Within r2SCANh, of the electrons alone, at long wavelengths, RbBa2Ta3O10 (P4/mmm) is found to have a birefringence δ of 0.108 and an index of refraction (n) of 1.951.